DFT results

1. SrYGaS4 in P2_1/m: r²SCAN Bader volume averaged over Sr sites 19.3 Å3, Bader volume averaged over Y sites 15.0 Å3, Bader volume averaged over Ga sites 11.3 Å3, Bader volume averaged over S sites 30.1 Å3
2. Ba8Ag5Au in I-4: r²SCAN Bader volume averaged over Ba sites 33.7 Å3, Bader volume averaged over Ag sites 46.1 Å3, Bader volume averaged over Au sites 46.5 Å3
3. BaAg4 in Fmmm: r²SCAN Bader volume averaged over Ba sites 28.1 Å3, Bader volume averaged over Ag sites 24.2 Å3
4. FeScF6 in R-3: r2SCAN+U Bader volume averaged over Fe sites 7.2 Å3, Bader volume averaged over Sc sites 8.2 Å3, Bader volume averaged over F sites 15.6 Å3
5. Sr3LaCu2O8 in Amm2: r²SCAN Bader volume averaged over Sr sites 15.8 Å3, Bader volume averaged over La sites 18.2 Å3, Bader volume averaged over Cu sites 7.1 Å3, Bader volume averaged over O sites 12.8 Å3
6. CaAgPdF6 in C2/c: r²SCAN Bader volume averaged over Ag sites 19.5 Å3, Bader volume averaged over Ca sites 12.3 Å3, Bader volume averaged over Pd sites 12.9 Å3, Bader volume averaged over F sites 15.1 Å3
7. chalcopyrite MgSnP2: r²SCAN Bader volume averaged over Mg sites 6.9 Å3, Bader volume averaged over Sn sites 22.4 Å3, Bader volume averaged over P sites 35.4 Å3
8. K4U3TiO12 in I4/mmm: r2SCAN+U Bader volume averaged over K sites 17.5 Å3, Bader volume averaged over U sites 14.7 Å3, Bader volume averaged over Ti sites 7.5 Å3, Bader volume averaged over O sites 14.6 Å3
9. MnO(SO4) in Pnma: r2SCAN+U Bader volume averaged over Mn sites 6.7 Å3, Bader volume averaged over S sites 3.4 Å3, Bader volume averaged over O sites 13.2 Å3
10. Ti2NbIr in Ama2: r²SCAN Bader volume averaged over Ti sites 10.9 Å3, Bader volume averaged over Nb sites 16.3 Å3, Bader volume averaged over Ir sites 26.2 Å3
11. KVOCl4 in C2: r2SCAN+rVV10 Bader volume averaged over K sites 20.0 Å3, Bader volume averaged over V sites 7.6 Å3, Bader volume averaged over O sites 14.8 Å3, Bader volume averaged over Cl sites 28.8 Å3
12. Ti3Fe5B2 in P4/mbm: r²SCAN Bader volume averaged over Ti sites 9.3 Å3, Bader volume averaged over Fe sites 12.8 Å3, Bader volume averaged over B sites 8.6 Å3
13. Ag2ZnF4 in Pbam: r²SCAN Bader volume averaged over Ag sites 17.8 Å3, Bader volume averaged over Zn sites 8.5 Å3, Bader volume averaged over F sites 12.0 Å3
14. AgGeF5 in C2/c: r²SCAN Bader volume averaged over Ag sites 19.5 Å3, Bader volume averaged over Ge sites 5.5 Å3, Bader volume averaged over F sites 13.8 Å3
15. C7H6FNO4 in C2/c: r2SCAN+rVV10 Bader volume averaged over C sites 8.4 Å3, Bader volume averaged over H sites 3.2 Å3, Bader volume averaged over O sites 16.8 Å3, Bader volume averaged over N sites 13.2 Å3, Bader volume averaged over F sites 17.0 Å3
16. C14H17N3O3 in P-1: r2SCAN+rVV10 Bader volume averaged over C sites 8.8 Å3, Bader volume averaged over H sites 5.8 Å3, Bader volume averaged over O sites 15.8 Å3, Bader volume averaged over N sites 9.9 Å3